First-principles data

At the r²SCAN+rVV10 level, BiF3N (C2/c) (remark: without LO-TO splitting) shows a top zone-centre optical mode of 2411 cm^-1. At the MACE-MPA-0 (machine-learned potential) level, VO (vanadium(II) oxide) (P4/nmm) (remark: doubtful: it relaxed to a cell whose proportions differ from the given one's by over 8%; without LO-TO splitting) shows a top zone-centre optical mode of 295 cm^-1.